First-principles data

(101) tetragonal K2HgO2 surface [I4/mmm], outermost layer K, subsurface O; r2SCAN; position of filled surface states above the valence band edge: 0.19 eV; average surface stress (fxx + fyy)/2 (positive in tension): -0.1 N/m